Calculated properties

Crystal	Space group	Method	Computed G0W0 band gap without excitonic effects [eV]
Mo5CaO8	No. 14	G0W0@r2SCAN, before the exciton	0.61
brownmillerite Sr2In2O5	Ima2	G0W0@r2SCAN, before the exciton	2.84